tetragonal RhSnSr (space group P4/nmm); r²SCAN+rVV10; EFG Vzz (Sn): -2.51 ×10²¹ V/m²; asymmetry parameter of the electric field gradient at Sn: 0.00
orthorhombic FNb2O7W (space group Cmmm); r²SCAN+U; EFG Vzz (Nb): -21.8 ×10²¹ V/m²; asymmetry parameter of the electric field gradient at Nb: 0.50; abs(CQ) for Nb: 169 MHz; max. NQR freq. (Nb): 27.6 MHz; EFG Vzz (W): -37.3 ×10²¹ V/m²; asymmetry parameter of the electric field gradient at W: 0.93
TaMnGe (space group Pnma); r²SCAN; EFG Vzz (Ta): -7.02 ×10²¹ V/m²; asymmetry parameter of the electric field gradient at Ta: 0.36; abs(CQ) for Ta: 538 MHz; max. NQR freq. (Ta): 114 MHz; EFG Vzz (Mn): 1.88 ×10²¹ V/m²; asymmetry parameter of the electric field gradient at Mn: 0.77
rhombohedral CaI8Na3Tl3 (space group R-3m); r²SCAN+rVV10; EFG Vzz (Na): 0.062 ×10²¹ V/m²; asymmetry parameter of the electric field gradient at Na: 0.13; abs(CQ) for Na: 0.157 MHz; max. NQR freq. (Na): 0.079 MHz; EFG Vzz (Tl): -4.21 ×10²¹ V/m²; asymmetry parameter of the electric field gradient at Tl: 0.23
tetragonal AlRu5Si4 (space group P4/mmm); r²SCAN; EFG Vzz (Al): 0.56 ×10²¹ V/m²; asymmetry parameter of the electric field gradient at Al: 0.00; abs(CQ) for Al: 2.00 MHz; max. NQR freq. (Al): 0.600 MHz
tetragonal NaPSe4Tl2 (space group I-42m); r²SCAN+rVV10; EFG Vzz (Na): -1.00 ×10²¹ V/m²; asymmetry parameter of the electric field gradient at Na: 0.00; abs(CQ) for Na: 2.52 MHz; max. NQR freq. (Na): 1.26 MHz; EFG Vzz (Tl): -13.7 ×10²¹ V/m²; asymmetry parameter of the electric field gradient at Tl: 0.05
FeSn2F6 (space group P21/c); r²SCAN+U; EFG Vzz (Fe): 18.9 ×10²¹ V/m²; asymmetry parameter of the electric field gradient at Fe: 0.10; EFG Vzz (Sn): -23.6 ×10²¹ V/m²; asymmetry parameter of the electric field gradient at Sn: 0.09
monoclinic AgIn2Zn2 (space group C2/c); r²SCAN; EFG Vzz (In): 4.21 ×10²¹ V/m²; asymmetry parameter of the electric field gradient at In: 0.57; abs(CQ) for In: 78.6 MHz; max. NQR freq. (In): 12.7 MHz
Mn22AlC6 (space group Fm-3m); r²SCAN; EFG Vzz (Al): -0.09 ×10²¹ V/m²; asymmetry parameter of the electric field gradient at Al: 0.00; abs(CQ) for Al: 0.310 MHz; max. NQR freq. (Al): 0.093 MHz; EFG Vzz (C): 0.81 ×10²¹ V/m²; asymmetry parameter of the electric field gradient at C: 0.38
PdSnTe3 (space group C2/m); r²SCAN+rVV10; EFG Vzz (Sn): -0.87 ×10²¹ V/m²; asymmetry parameter of the electric field gradient at Sn: 0.09
orthorhombic La2Rh4Sb3 (space group Cmce); r²SCAN; EFG Vzz (La): 6.80 ×10²¹ V/m²; asymmetry parameter of the electric field gradient at La: 0.90; abs(CQ) for La: 33.9 MHz; max. NQR freq. (La): 6.64 MHz
Pd2RhSn (space group I-4m2); r²SCAN; EFG Vzz (Rh): -0.42 ×10²¹ V/m²; asymmetry parameter of the electric field gradient at Rh: 0.00; EFG Vzz (Sn): 0.12 ×10²¹ V/m²; asymmetry parameter of the electric field gradient at Sn: 0.00
monoclinic (ClF2)(AsF6) (difluorochloronium hexafluoroarsenate) (space group C2/c); r²SCAN+rVV10; EFG Vzz (As): 8.28 ×10²¹ V/m²; asymmetry parameter of the electric field gradient at As: 0.25; abs(CQ) for As: 62.3 MHz; max. NQR freq. (As): 31.5 MHz; EFG Vzz (Cl): -76.1 ×10²¹ V/m²; asymmetry parameter of the electric field gradient at Cl: 0.24
rhombohedral Co15Cu2La2 (space group R-3m); r²SCAN; EFG Vzz (La): 7.07 ×10²¹ V/m²; asymmetry parameter of the electric field gradient at La: 0.00; abs(CQ) for La: 35.2 MHz; max. NQR freq. (La): 7.55 MHz; EFG Vzz (Cu): 2.55 ×10²¹ V/m²; asymmetry parameter of the electric field gradient at Cu: 0.00
MnNi2 (space group C2/m); r²SCAN; EFG Vzz (Mn): 0.50 ×10²¹ V/m²; asymmetry parameter of the electric field gradient at Mn: 0.10; abs(CQ) for Mn: 3.99 MHz; max. NQR freq. (Mn): 1.20 MHz
tetragonal Fe3Al (triiron aluminide) (space group P4/mmm); r²SCAN; EFG Vzz (Al): -0.88 ×10²¹ V/m²; asymmetry parameter of the electric field gradient at Al: 0.00; abs(CQ) for Al: 3.12 MHz; max. NQR freq. (Al): 0.937 MHz